Calculated properties

P2Se6Zr (space group R3), at 600 K | r2SCAN+rVV10 | frequency below which heat is carried (50%): 31 cm-1 | frequency below which heat is carried (90%): 82 cm-1
Ca2SnTe3 (space group Immm), at 300 K | r2SCAN+rVV10 | frequency below which heat is carried (50%): 50 cm-1 | frequency below which heat is carried (90%): 87 cm-1
SrMg3Si2 (space group C2/m), at 600 K | r2SCAN | frequency below which heat is carried (50%): 50 cm-1 | frequency below which heat is carried (90%): 159 cm-1
ZnMnTi2O6 (space group R3), at 600 K | r2SCAN+U | frequency below which heat is carried (50%): 70 cm-1 | frequency below which heat is carried (90%): 275 cm-1
O3PrRh (space group Pnma), at 600 K | r2SCAN | frequency below which heat is carried (50%): 72 cm-1 | frequency below which heat is carried (90%): 215 cm-1
BaMnO4Sr (space group I4mm), at 600 K | r2SCAN+U | frequency below which heat is carried (50%): 66 cm-1 | frequency below which heat is carried (90%): 302 cm-1
BaSnF6 (space group R-3), at 300 K | r2SCAN | frequency below which heat is carried (50%): 62 cm-1 | frequency below which heat is carried (90%): 234 cm-1
SnS (space group P-1), at 300 K | r2SCAN+rVV10 | frequency below which heat is carried (50%): 37 cm-1 | frequency below which heat is carried (90%): 179 cm-1
perovskite HoO3V, at 600 K | r2SCAN+U | frequency below which heat is carried (50%): 64 cm-1 | frequency below which heat is carried (90%): 301 cm-1
Ba2GeP2 (space group P2_1/c), at 300 K | r2SCAN+rVV10 | frequency below which heat is carried (50%): 37 cm-1 | frequency below which heat is carried (90%): 75 cm-1
Ba3MoNb2O9 (space group P-3m1), at 600 K | r2SCAN+U | frequency below which heat is carried (50%): 73 cm-1 | frequency below which heat is carried (90%): 261 cm-1
B2 AlIr, at 600 K | r2SCAN | frequency below which heat is carried (50%): 115 cm-1 | frequency below which heat is carried (90%): 155 cm-1
GeNa2O3 (space group Cmc2_1), at 300 K | r2SCAN | frequency below which heat is carried (50%): 59 cm-1 | frequency below which heat is carried (90%): 184 cm-1
AlO8VW2 (space group P2/c), at 300 K | r2SCAN+U | frequency below which heat is carried (50%): 68 cm-1 | frequency below which heat is carried (90%): 184 cm-1
CaO6Si2V (space group C2/c), at 600 K | r2SCAN+U | frequency below which heat is carried (50%): 95 cm-1 | frequency below which heat is carried (90%): 352 cm-1
O6Sc2Se (space group P321), at 300 K | r2SCAN | frequency below which heat is carried (50%): 69 cm-1 | frequency below which heat is carried (90%): 156 cm-1